{"compound": "Fm-3m TiC(100) on P4/nmm LaOBr(001)", "method": "r2SCAN+rVV10", "shortest distance across [Å]": 3.02, "interface dipole [eV]": 0.61}